Crystal; Symmetry; Case; Theory; Remark; Result; expt.
Al1 Fe2 Ti1; Fm-3m; -; r²SCAN; -; "ratio of the two largest principal plasma energies (smaller/larger) 1; solar absorptance of a flat surface 46 %; daylight transmittance at a film thickness of 10 nm 15 %; plasmonic quality factor −ε1/ε2 at 532 nm 0.00; 532 nm reflectivity 56 %; absolute reflectance anisotropy between polarizations at 532 nm 0 points"; -
S3 Se1 Sn2; Pm; -; HSE06; -; "theoretical direct band gap 1.92 eV; theoretical Eg (with SOC) 1.75 eV; theoretical direct gap Eg,dir with spin-orbit coupling included 1.89 eV"; -
O12 W1 Y6; R-3; negative charge carriers (e⁻); HSE06+SOC; The electrons are so heavy that they may hop rather than move in bands, which the calculation assumes; "Seebeck coefficient at 900 K and a carrier concentration of 1e+18 cm⁻³ -791 μV K⁻¹; Seebeck coefficient at 900 K and a carrier concentration of 1e+19 cm⁻³ -592 μV K⁻¹; Seebeck coefficient at 900 K and a carrier concentration of 1e+20 cm⁻³ -394 μV K⁻¹; Seebeck coefficient at 900 K and a carrier concentration of 1e+21 cm⁻³ -191 μV K⁻¹"; -
Ba3Ga5; P63/mmc; neutral Ba vacancy (18-fold site), 32-atom cell, Ga-rich; MACE-MPA-0 (machine-learned potential); -; defect formation enthalpy ΔHf 0.0 eV; -
vuorelainenite (MnV2O4); -; -; r²SCAN; the magnetic order is undecided; net magnetization 0.4 μ_B/atom; saturation moment per atom 0.3 μB (spinel, 4.2 K)
As3 Ga2 In1; Cc; arsenic-on-gallium antisite (As_Ga), site 4a at 0.0 0.42 -0.0, in the growth that favours it most; r²SCAN+rVV10 with HSE06 band edges; -; formation energy with the Fermi level at midgap 1.48 eV; -
Cu1 Fe1 In1 Ti1; F-43m; -; r²SCAN; "not the ground state; doubtful"; volume 15 Å3/atom; -
Ir1 Li1 Sc2; Fm-3m; -; r²SCAN; -; "Bader volume averaged over Li sites 3.5 Å3; Bader volume averaged over Sc sites 12.3 Å3; Bader volume averaged over Ir sites 41.2 Å3"; -
Ta4NbAu; Amm2; -; SevenNet-l3i5 (machine-learned potential); -; "vt (polycrystal) 1.266 km s⁻¹; Debye temperature from elastic constants 162.8 K"; -
Co2Ir; P-3m1; -; r²SCAN; -; "crystallographic density Dx 13.91 g/cc; atomisation energy per atom 5.44 eV per atom; DOS at EF 0.91 per eV per atom"; -
Cu3 Ga1 S4 (1 1 1) surface; P2221; -; r²SCAN; -; specific surface energy 0.6 J/m2; -
CaZn3.7Pt1.3; P6/mmm; random alloy; r²SCAN; -; "mean nearest-neighbour Zn–Zn distance 2.64 angstrom; average Zn–Pt nearest-neighbor distance 2.61 angstrom; mean nearest-neighbour Pt–Pt distance 2.74 angstrom"; -
Ag1 Br8 Ga2 In1; P-3; -; r²SCAN+rVV10; -; "formation energy relative to the convex hull 19 meV/atom; atomisation energy per atom 2.81 eV per atom; crystallographic density Dx 4.56 g/cc"; -
Co1 P1 Zr2 (0 0 1) surface; P21/m; outermost layer Zr, subsurface P; r²SCAN; -; tensile surface stress τ averaged over in-plane directions -0.3 N/m; -
Mo1 Ni1 Ru1 W1; Pmmm; -; PBEsol; -; volume 14 Å3/atom; -
V1 W1; P-3m1; 3 + 3 superlattice; r²SCAN; -; out-of-plane (c-axis) ρλ product 7.570 10⁻¹⁶ Ω m²; -
ZnO(000-1) with an Er5Ga3 overlayer; -; -; r²SCAN; -; interfacial energy -5.83 J/m2; -
Mo3 S4 (01-12) surface; R-3; outermost layer S, subsurface S and Mo; r²SCAN; -; work function Φ 5.5 eV; -
As2 S2 Se1; P21/c; selenium-on-arsenic antisite (Se_As), site 4e at 0.05 0.13 0.28; DD-RSH-CAM; -; "(+/0) defect level above the top of the valence band 1.17 eV; (+/0) defect level below the bottom of the conduction band 0.78 eV; (0/-) defect level above the top of the valence band 1.21 eV; (0/-) defect level below the bottom of the conduction band 0.75 eV"; -
Au4 Cu1 Ga2 Y1; R-3m; -; r²SCAN; -; D(EF) with spin-orbit interaction 0.33 per eV per atom; -
Au2 Ge2 Mg1 Sr1; P-3m1; -; r²SCAN; -; "Im ε_inter at ħω = 0.5 eV 32; Im ε_inter at ħω = 0.75 eV 19; Im ε_inter at ħω = 1 eV 23; Im ε_inter at ħω = 1.25 eV 22; Im ε_inter at ħω = 1.5 eV 17; Im ε_inter at ħω = 2 eV 13"; -
TiCu4Al; Cmmm; -; HSEsol; -; wavenumber of the lowest-lying optical phonon at the Brillouin zone centre (negative if imaginary) 43.58 cm⁻¹; -
Li2TaNbO6; R3; W on Ta's site; DD-RSH-CAM; -; free-to-bound emission linewidth at 300 K (hole capture in charge state 0) 0.77 eV; -
Cu1 In1 Sr1 Zn2; Imm2; -; PBEsol; without LO-TO splitting; highest Γ-point phonon frequency 188 cm⁻¹; -
Hf4 Nb1 Zn5 (1 0 1) surface; P4/mmm; 13.0 Å film; HSE06; -; density of states N(E) averaged over approximately EF ± 0.2 eV 0.525 states/eV per atom; -
Al5 Ca1 Ir1; P4/mmm; -; r²SCAN; -; "reflectivity for light of wavelength 450 nm 50 %; reflectivity for light of wavelength 550 nm 64 %; reflectivity for light of wavelength 633 nm 60 %; reflectivity for light of wavelength 650 nm 59 %"; -
Ba2 Ir1 N2 Rh1; Pmmm; -; r²SCAN; -; "11 component of the elastic stiffness tensor in Voigt notation 333 GPa; 12 component of the elastic stiffness tensor in Voigt notation 40.8 GPa; 13 component of the elastic stiffness tensor in Voigt notation 50.7 GPa; 22 component of the elastic stiffness tensor in Voigt notation 258 GPa; 23 component of the elastic stiffness tensor in Voigt notation 52.5 GPa; 33 component of the elastic stiffness tensor in Voigt notation 132 GPa"; -
RbUO3F; P21/m; -; r²SCAN shifted to the HSE06 gap; -; "long-wavelength limit of the optical refractive index n∞ 1.87; high-frequency dielectric constant ε∞ 3.50; real part of the complex refractive index at 589 nm 1.92; long-wavelength Δn 0.092; Δn(589 nm) 0.064; Abbe's number 21"; -
alpha-Cu2As2O7; -; -; r²SCAN; -; 46 component of the elastic stiffness tensor in Voigt notation 15.6 GPa; -
a-In–As–Se (15 at.% In, 45 at.% As and 40 at.% Se); -; -; r²SCAN+rVV10; a learned potential made the glass; "dens. 4.967 g/cc; Young's modulus E 23.639 GPa; average coordination number 3.063; average bond length 2.567 angstrom; formation energy E_f -0.167 eV per atom"; -
ZnSb2O(PO4)2; P212121; -; r²SCAN; -; "mean atoms-in-molecules (AIM) charge on Zn 1.46 e; mean atoms-in-molecules (AIM) charge on Sb 2.07 e; mean atoms-in-molecules (AIM) charge on P 3.87 e; mean atoms-in-molecules (AIM) charge on O -1.48 e"; -
Ni1 Pd14 Pt1; Amm2; -; r²SCAN; -; "absolute value of the spin moment μS at the Ni site (SOC included) 1.26 μB; absolute value of the spin moment μS at the Pd site (SOC included) 0.37 μB; absolute value of the spin moment μS at the Pt site (SOC included) 0.43 μB; net spin moment μS from a spin-orbit calculation 6.48 μB per formula unit"; -